Calculated properties

beta-Li3TaO4 by r²SCAN + spin-orbit coupling → spin splitting of the valence band 0.00 meV, valence-band spin-splitting constant 0.00 eV Å, SOC-induced conduction-band spin splitting 0.00 meV, conduction band spin splitting parameter α_c 0.00 eV Å
MgInSn4 (space group C2/m) by DFT-r2SCAN → density of states at the Fermi level with spin-orbit coupling 0.46 per eV per atom
2H epsilon-GaSe, P_{Se} defect, Wyckoff position 2i (2/3, 1/3, 0.15), at the chemical potential limit that most favours the defect by r²SCAN+rVV10 with HSE06 band edges → defect formation energy at the valence band maximum (q = 0) 1.44 eV, defect formation energy at the valence band maximum (q = -1) 1.50 eV
Ca5PdCu4 (space group #123) by HISS → near-Fermi-level density of states (DOS, window half-width ≈ 0.2 eV) 0.474 states/eV per atom
MgAu6Zn2 (space group P-3m1) by DFT-r2SCAN → density of states at the Fermi level with spin-orbit coupling 0.27 per eV per atom
Sc8Zr4In (space group #12) by DFT-r2SCAN → DOS at the Fermi level 1.14 per eV per atom
YNiSi3 (space group #65) by DFT-r2SCAN → average linear thermal expansion coefficient at room temperature 9.3 ppm/K, average linear thermal expansion coefficient between 300 and 1000 K 10.2 ppm/K, fully quasi-harmonic thermal expansion coefficient at room temperature 9.7 ppm/K, mean Gruneisen coefficient γ(300 K) 1.54, rate of pressure rise with temperature at constant volume at room temperature 3.4 MPa/K, zero-point volume expansion 0.56 % of volume
monoclinic AlNbO4, Al_{Nb} defect by r²SCAN with HSE06 band edges → no-phonon line energy for hole trapping by the defect in charge state -2 2.66 eV, relaxation energy for hole capture in charge state -2 1.15 eV, average phonon energy for hole capture in charge state -2 56 meV, HR factor S, lower limit (h⁺ capture, charge state -2) 20.6, classical activation energy for non-radiative capture of a hole by the defect with charge -2 0.50 eV, emission peak energy for radiative hole capture in charge state -2 1.52 eV
RbKTcF6 (space group P-31c) by DFT-r2SCAN → m*_DOS (electrons) 27 m_e, effective density of states in the conduction band at room temperature 3.5e+21 cm^-3, E(next same-spin CB) − E(lowest CB) 0.00 eV, energy separation to the opposite-spin conduction band minimum 1.32 eV, hole effective mass m_h* 28 m_e, hole DOS effective mass 16 m_e
amorphous Si35Hf34La31 oxynitride with 29% N by r²SCAN+rVV10 (remark: a learned potential made the glass; this method failed its lab check; its conductivities tend to be low) → thermal conductivity at room temperature from Allen-Feldman theory 0.651 W/(m·K), thermal diffusivity at room temperature 0.303 mm²/s
Ba2Ca2SbAsO (space group #107), at T = 600 K by r²SCAN+rVV10 → lattice thermal conductivity along the a axis 1.9 W/(m·K), b-direction phonon thermal conductivity k_ph 1.9 W/(m·K), phonon thermal conductivity parallel to c 0.89 W/(m·K)
NiGeO3 (space group R3c) by rigid-ion Morse (force field) (remark: not the ground state) → wavenumber of the lowest-lying optical phonon at the Brillouin zone centre (negative if imaginary) 160.6 cm-1
Sc2Rh5InB2 (space group P4/mbm) by DFT-r2SCAN → mean interband ε″ (800–2500 nm) 34
C6H16Cl2N2O3 (space group #4) by r²SCAN+rVV10 → 2p orbital population per C atom (occupied states) 2.7, barycentre of the filled part of the C 2p band referenced to the valence band edge E_v -4.67 eV, 1s orbital population per H atom (occupied states) 0.6, barycentre of the filled part of the H 1s band referenced to the valence band edge E_v -5.32 eV, 2p orbital population per O atom (occupied states) 4.7, barycentre of the filled part of the O 2p band referenced to the valence band edge E_v -3.46 eV
TiGeO4 (space group #12), (100) face, 14.0 Å slab by HSE12s → computed band gap 4.0 eV
MoFeRuZn (space group F-43m) by DFT-r2SCAN → Mo 4d partial density of states at the Fermi level per eV per Mo atom 0.42, Fe 3d partial density of states at the Fermi level per eV per Fe atom 1.39, Ru 4d partial density of states at the Fermi level per eV per Ru atom 0.68, Zn 3d partial density of states at the Fermi level per eV per Zn atom 0.022